Simulation summary

At the r2SCAN meta-GGA level, Ba$_{4}$Pd$_{2}$Zn [Cm] shows a plasma frequency of 1.92 eV, a rms Fermi velocity of 3.00 ×10⁵ m/s, a resistivity times mean free path of 41.9 ×10⁻¹⁶ Ω m², a lowest plasma frequency of 1.72 eV, a highest plasma frequency of 2.15 eV and a resistivity times mean free path along best axis of 33.5 ×10⁻¹⁶ Ω m².